Simulation summary

When TaMnGaC in P63mc is calculated with DFT (r2SCAN), the total spin moment per formula unit is 0.00 μB.
When tetragonal Al2 Co1 Cu2 in I4/mmm, no. 139 is calculated with DFT (PBEsol) (remark: other calculations of this phase find no net moment), the total magnetic moment is 1.08 μB/formula unit.
When hexagonal Co4 Ga2 O7 in P63/mmc, no. 194 is calculated with DFT (r2SCAN), the total magnetic moment is 0.00 μB per formula unit.
When tetragonal Cu1 Ga1 Pt2 in I4/mmm, no. 139 is calculated with DFT (r2SCAN), the magnetic moment per formula unit is 0.00 μB.
We ran DFT (r2SCAN) on Gd2Sn2O7 in Fd-3m and found that its net magnetic moment is 0.00 μB per formula unit.
When Ca3Ag2Zn2P4 in P-3m1 is calculated with hybrid DFT (HSE06), the net moment is 0.00 μB/formula unit.
We ran r2SCAN+U on triclinic O6 Ti1 Y3 in P1, no. 1 and found that its net magnetic moment is 0.00 μB per formula unit.
When monoclinic Cl8 Cs1 Fe2 in C2/m, no. 12 is calculated with r2SCAN+U+rVV10, the total magnetic moment is 0.00 μB per formula unit.
We ran r2SCAN+D4 on rhombohedral Bi4 Hg3 in R-3m, no. 166 and found that its total magnetic moment is 0.00 μB per formula unit.
When tetragonal Mn4 Ni5 Pt1 in P4/mmm, no. 123 is calculated with DFT (r2SCAN) (remark: another spin order may be lower), the net magnetic moment is 19.42 μB/formula unit.
When tetragonal Fe3 Ni2 in I4/mmm, no. 139 is calculated with DFT-LDA, the magnetic moment is 8.21 μB/formula unit.
We ran DFT (r2SCAN) on orthorhombic N2 O3 Ti3 in Cmcm, no. 63 and found that its total spin moment per formula unit is 0.00 μB.
We ran DFT (r2SCAN) on monoclinic B1 Ba2 O12 Si2 Y3 in P21/m, no. 11 and found that its total magnetic moment is 0.00 μB per formula unit.
We ran DFT (r2SCAN) on cubic Cr1 Li2 O4 in Fd-3m, no. 227 and found that its total magnetic moment is 0.00 μB per formula unit.
When K2Ce2MnSe6 in C2/m is calculated with r2SCAN+rVV10, the total magnetic moment is 5.00 μB per formula unit.
When monoclinic Gd2 Ge1 O5 in P21/c, no. 14 is calculated with DFT (r2SCAN) (remark: the magnetic order is undecided), the magnetic moment is 0.00 μB/formula unit.
When orthorhombic Co3 Ga2 Ge1 in Cmmm, no. 65 is calculated with vdW-DF2, the total spin moment is 1.60 μB/formula unit.
When Pt2NiGa in I4/mmm is calculated with DFT-LDA, the total magnetic moment is 0.20 μB per formula unit.
When hexagonal Al1 Cu2 Mn1 O5 in P63/mmc, no. 194 is calculated with PBE+U (remark: another spin order may be lower), the net magnetic moment is 2.00 μB/formula unit.
We ran rev-vdW-DF2 on hexagonal Ga2 I1 Pr2 in P63/mmc, no. 194 (remark: 4f moments left out) and found that its total magnetic moment is 0.00 μB/formula unit.
We ran DFT (r2SCAN) on monoclinic B8 Fe1 V11 in P2/m, no. 10 and found that its total spin moment is 1.89 μB per formula unit.
We ran DFT (r2SCAN) on tetragonal Ba2 Ca2 Fe4 O9 in I4/mmm, no. 139 and found that its magnetic moment is 0.00 μB per formula unit.
When hexagonal Ba2 Ge1 Mg3 Sb2 in P63/mmc, no. 194 is calculated with DFT (r2SCAN), the total spin moment is 0.00 μB per formula unit.
We ran r2SCAN+U on pyrophanite (MnTiO3) and found that its total magnetic moment is 0.00 μB per formula unit.